Bi2TeSeS (C2/m) was studied in PET-OMat-S+D3(BJ) (machine-learned potential), where its unit cell volume (Z = 4) equals 582.7 Å³ and its volume per atom equals 29.14 Å³.